PET-OMAD-S+D3(BJ) (machine-learned potential) run on CuPS4 (P-1) finished: volume of the conventional unit cell = 255.1 Å³, number of formula units Z = 2, volume per atom = 21.26 Å³
r²SCAN run on RbLuZr2O6 (R-3) finished: unit cell volume (hexagonal axes, 30 atoms) = 569.1 Å³, volume per atom = 18.97 Å³
HSE06+D3 run on GaAsS3 (Cmc2_1) finished: unit cell volume (20 atoms) = 377.4 Å³
GFN1-xTB (tight binding) run on hcp Rh finished: cell volume (2 atoms) = 28.76 Å³
r²SCAN run on NaTaSi2O7 (Pc) finished: unit cell volume (44 atoms) = 598.4 Å³
r²SCAN run on Ni4B3 (Pnma) finished: cell volume V = 229.9 Å³, number of atoms in the cell = 28, volume per atom = 8.210 Å³
PET-MAD-S 1.6 (machine-learned potential) run on NaPbSeI (R3m) finished: cell volume (hexagonal axes) = 381.7 Å³, number of atoms in the cell = 12
GFN1-xTB (tight binding) run on zinc-blende SiGe (F-43m) finished: cell volume V = 185.1 Å³, number of formula units Z = 4
MACE-MPA-0 (machine-learned potential) run on ZnTa2O6 (P42/mnm) finished: unit cell volume = 214.0 Å³, number of formula units Z = 2
LDA run on InAlO3 (Cm) finished: cell volume V = 215.4 Å³, number of formula units Z = 4
optB88-vdW run on RbSc(SeO3)2 (P63mc) finished: volume of the unit cell = 329.8 Å³, number of atoms in the cell = 20
r²SCAN+rVV10 run on PtTiF7 (C2/c) finished: cell volume = 936.7 Å³, number of formula units Z = 8, volume per atom = 13.01 Å³